When Sn-119 Moessbauer spectrometry of Pd8Au2Sn (C2/m) is calculated with r2SCAN, the isomer shift against CaSnO3 or SnO2 (Sn) is 1.42 mm/s, the quadrupole splitting (Sn) is -0.22 mm/s, the field gradient Vzz (Sn) is 2.62 ×10²¹ V/m² and the field gradient's asymmetry (Sn) is 0.39.

We ran r2SCAN on Sn-119 Moessbauer spectrometry of ScCu4Sn (F-43m) and found that its isomer shift against CaSnO3 or SnO2 (Sn) is 1.51 mm/s and its quadrupole splitting (Sn) is 0.00 mm/s.

We ran r2SCAN+rVV10 on Sn-119 Moessbauer spectrometry of C22H28Cl6O2Sn2 (P-1) and found that its isomer shift against CaSnO3 or SnO2 (Sn) is 1.32 mm/s, its quadrupole splitting (Sn) is 2.02 mm/s, its field gradient Vzz (Sn) is -24.1 ×10²¹ V/m² and its field gradient's asymmetry (Sn) is 0.27.

We ran r2SCAN on Sn-119 Moessbauer spectrometry of Li2SnP2O7 (P-1) and found that its isomer shift against CaSnO3 or SnO2 (Sn) is 4.05 mm/s, its quadrupole splitting (Sn) is 1.12 mm/s, its field gradient Vzz (Sn) is -13.1 ×10²¹ V/m² and its field gradient's asymmetry (Sn) is 0.43.

We ran r2SCAN on Sn-119 Moessbauer spectrometry of Rh2AuSn (Fm-3m) and found that its isomer shift against CaSnO3 or SnO2 (Sn) is 1.42 mm/s and its quadrupole splitting (Sn) is 0.00 mm/s.

When Sn-119 Moessbauer spectrometry of NpSn2S4 (Cmmm) is calculated with r2SCAN+rVV10, the isomer shift against CaSnO3 or SnO2 (Sn) is 3.86 mm/s, the quadrupole splitting (Sn) is -0.08 mm/s and the field gradient's asymmetry (Sn) is 0.23.